Calculated properties

[DFT (r2SCAN)] ordered NaSn0.5Ge0.5Te2 (Fmm2): cell volume V (32 atoms) = 1189 Å³
[DFT-PBE] KCoNiIn9 (P-6m2): cell volume V (12 atoms) = 296.0 Å³, volume per atom = 24.67 Å³